DFT results

We ran r2SCAN+rVV10 on Al2MgTeSe3 (P1, triclinic) and found that its formation energy is -1.02 eV per atom.
When C2H4Cl2HgN4 (P21/c) is calculated with r2SCAN+rVV10, the formation energy is -0.18 eV per atom.
We ran r2SCAN on LaRuP (lanthanum ruthenium phosphide) (P213, cubic) and found that its formation energy is -1.11 eV per atom.
We ran r2SCAN+U+rVV10 on RbSnVBr6 (rubidium tin vanadium bromide) (P312, trigonal) and found that its formation energy is -1.17 eV per atom.